DFT results

Sc2AlHg [Fm-3m] was studied in PBEsol, where its volume of the unit cell (16 atoms) equals 321.3 Å³.
Ca$_{3}$NbSn$_{2}$O$_{9}$ [P$\bar{3}$m1, no. 164] was studied in AM05, where its volume of the unit cell equals 206.5 Å³ and its number of formula units Z equals 1.
Within r2SCAN, HgRh$_{2}$O$_{4}$ [Fd$\bar{3}$m, no. 227] is found to have a volume of the unit cell (56 atoms) of 697.2 Å³.
Within PET-OMat-S (machine-learned potential), MgZnO$_{2}$ [P3m1, no. 156] is found to have a volume of the unit cell of 49.24 Å³, a number of formula units Z of 1 and a volume per atom of 12.31 Å³.
alpha-quartz-type carbon dioxide was studied in PBEsol, where its volume of the unit cell equals 64.54 Å³, its number of atoms in the cell equals 9 and its volume per atom equals 7.171 Å³.
Within r2SCAN, Heusler ScNi2Sn [Fm-3m] is found to have a volume of the unit cell of 239.5 Å³, a number of atoms in the cell of 16 and a volume per atom of 14.97 Å³.
Within r2SCAN, MgTiB$_{4}$ [P6/mmm, no. 191] is found to have a volume of the unit cell (6 atoms) of 54.42 Å³.
beta-mercuric sulfide [F$\bar{4}$3m, no. 216] was studied in r²SCAN+rVV10, where its volume of the unit cell (Z = 4) equals 204.9 Å³ and its volume per atom equals 25.61 Å³.
Within MACE-MPA-0 (machine-learned potential), Co$_{7}$Ge$_{3}$ [C2/m, no. 12] is found to have a volume of the unit cell (20 atoms) of 230.9 Å³.
Within PBEsol, MoIrCo$_{2}$ [Amm2, no. 38] is found to have a volume of the unit cell of 196.9 Å³ and a number of formula units Z of 4.
Within r2SCAN, Sc$_{3}$ZnC [Imma, no. 74] is found to have a volume of the unit cell (Z = 4) of 357.8 Å³.
vanadium aluminum carbide MAX phase was studied in vdW-DF3-opt2, where its volume of the unit cell equals 94.56 Å³ and its number of formula units Z equals 2.
Within r2SCAN, AlSi$_{3}$ [R3m, no. 160] is found to have a volume of the unit cell (hexagonal axes, 12 atoms) of 257.3 Å³.
W2MoSi6 [Fmmm] was studied in PBEsol, where its volume of the unit cell (36 atoms) equals 480.6 Å³ and its volume per atom equals 13.35 Å³.
Within r2SCAN, Be2BO2(BO3) [Ima2] is found to have a volume of the unit cell (36 atoms) of 303.5 Å³.
InB3P4 [P-43m] was studied in LDA, where its volume of the unit cell (8 atoms) equals 114.9 Å³ and its volume per atom equals 14.36 Å³.
Within rVV10, SnSb$_{2}$Te$_{4}$ [R$\bar{3}$m, no. 166] is found to have a volume of the unit cell (hexagonal axes, Z = 3) of 708.0 Å³.
BaCu$_{2}$P$_{4}$ [I4/mmm, no. 139] was studied in PET-OMat-S (machine-learned potential), where its volume of the unit cell equals 270.1 Å³ and its number of formula units Z equals 2.
Pb$_{7}$S$_{2}$Se$_{2}$Te$_{3}$ [C2/m, no. 12] was studied in r2SCAN, where its volume of the unit cell equals 865.1 Å³ and its number of formula units Z equals 2.
Within r2SCAN, NdCuMnTe$_{3}$ [Cmcm, no. 63] is found to have a volume of the unit cell (24 atoms) of 625.9 Å³.
perovskite gadolinium chromite was studied in r2SCAN, where its volume of the unit cell (20 atoms) equals 223.0 Å³.
barium metavanadate (BaV$_{2}$O$_{6}$) [Pbam, no. 55] was studied in AM05, where its volume of the unit cell (18 atoms) equals 234.4 Å³.
Bi$_{2}$SbGaSe$_{6}$ [R3m, no. 160] was studied in r²SCAN+D3(BJ), where its volume of the unit cell (hexagonal axes, 30 atoms) equals 799.4 Å³.
Within r2SCAN, magnesium cobalt hydride (Mg$_{2}$CoH$_{5}$) [P4/nmm, no. 129] is found to have a volume of the unit cell (Z = 2) of 127.5 Å³.